Computed values

Zn2Sb [C2/m]
functional: r2SCAN
unscreened Drude ħω_p: 6.82 eV
minimum principal-axis bare plasma energy ħω_p,min: 4.62 eV
lowest-energy plasmon: 13.51 eV
plasmonic quality factor −ε1/ε2 at 633 nm: 0.28
solar absorptance αs (opaque): 29 %
visible light transmittance of a 10 nm film: 14 %

tantalum monoboride (TaB) [No. 63], substitutional vanadium on the Ta site, 1 in 14
functional: PBEsol
substitutional energy: 0.26 eV

AlMg₃Pt₁₂ [No. 123]
functional: r2SCAN
⟨V_Bader⟩(Mg): 4.9 Å3
⟨V_Bader⟩(Pt): 18.4 Å3
⟨V_Bader⟩(Al): 5.1 Å3

Ag₂AlBaGa [No. 44]
functional: r2SCAN
average QTAIM charge of Ba: 1.27 e
average QTAIM charge of Ag: -0.59 e
average QTAIM charge of Ga: -0.75 e
average QTAIM charge of Al: 0.66 e

trigonal SrZn₂P₂(0001)/cubic Mg₂Si(111) heterostructure
functional: r²SCAN+rVV10 with HSE06 band edges
valence band offset ΔEv (positive if lower in Mg₂Si): -0.30 eV
conduction band offset ΔEc (positive if lower in Mg₂Si): 0.61 eV

strontium selenide (SrSe) [No. 194]
functional: r2SCAN
minimum optical phonon frequency ω_min at the Γ point (imaginary modes negative): 79.36 1/cm
lattice thermal conductivity at 300 K, averaged over x, y and z: 6.694 W m⁻¹ K⁻¹
lattice contribution to the thermal conductivity normal to the c axis at 300 K: 6.862 W m⁻¹ K⁻¹
c-axis lattice thermal conductivity at 300 K: 6.360 W m⁻¹ K⁻¹
orientation-averaged phonon thermal conductivity at 300 K for isotopically pure material: 6.967 W m⁻¹ K⁻¹

CoCuMg [No. 74]
functional: r2SCAN
atomic volume: 13.8 A^3/atom

yttrium pentaphosphate (YP₅O₁₄) [No. 15], Cl_O center, site 8f at 0.08 0.07 0.09, in the growth that favours it most
functional: r²SCAN with HSE06 band edges
E_form (EF at midgap): 1.75 eV

Ni₂Ta₃V [No. 42], (021) facet
functional: r2SCAN
surface energy per unit area: 2.86 J m⁻²

B₅CdEuO₁₀ [No. 14]
functional: r²SCAN shifted to the HSE06 gap
long-wavelength refractive index: 1.79
high-frequency relative permittivity: 3.21
refractive index at 589 nm: 1.87
double refraction at long wavelengths: 0.028
optical birefringence at 589 nm: 0.063
Abbe value: 6.5

BiInNi₂Ti₂ [No. 122]
functional: HSE06
computed energy band gap: 0.52 eV

SrCaSn(PO4)2 [P21/m]
functional: r2SCAN
Sn 5s electron count per atom (filled states): 1.6
occupied Sn 5s band center relative to the valence band maximum: -3.24 eV
Sn 5p electron count per atom (filled states): 1.2
occupied Sn 5p band center relative to the valence band maximum: -2.30 eV
P 3p electron count per atom (filled states): 1.0
occupied P 3p band center relative to the valence band maximum: -4.86 eV